First-principles data

| crystal | space group | theory | result |
|---|---|---|---|
| hexagonal Sm2NiP2 | P63/mmc | r2SCAN | unit cell volume (10 atoms) 202.6 Å³ |
| trigonal Fe5Pt | P-3m1 | MACE-MPA-0 (machine-learned potential) | unit cell volume 76.94 Å³; number of atoms in the cell 6 |
| monoclinic Mg7CuO8 | P2/m | PBE | unit cell volume (Z = 1) 154.0 Å³ |
| monoclinic Ti3VNi2Al6 | P2/m | PBE | unit cell volume (12 atoms) 174.8 Å³ |
| trigonal MnCu2P2 | P-3m1 | r2SCAN | unit cell volume 71.80 Å³; number of atoms in the cell 5 |
| tetragonal WNbCo6 | P4/mmm | PBEsol | unit cell volume 90.68 Å³; number of atoms in the cell 8; volume per atom 11.34 Å³ |
| tetragonal CrNbC2 | P4/mmm | PET-OMat-S (machine-learned potential) | unit cell volume (Z = 1) 41.39 Å³; volume per atom 10.35 Å³ |
| tetragonal Cu2ZnTiS4 | I-4 | r²SCANh | unit cell volume 302.2 Å³; number of formula units Z 2 |
| fcc metallic rhodium | - | r2SCAN | unit cell volume (4 atoms) 54.88 Å³ |
| cubic Rh3Ga | Pm-3m | HSE06 | unit cell volume (4 atoms) 54.62 Å³ |
| trigonal Ag7BiGe3O12 | P312 | r²SCAN+rVV10 | unit cell volume (23 atoms) 303.4 Å³; volume per atom 13.19 Å³ |
| cubic CoW3 | Fm-3m | MACE-MPA-0 (machine-learned potential) | unit cell volume 237.2 Å³; number of atoms in the cell 16 |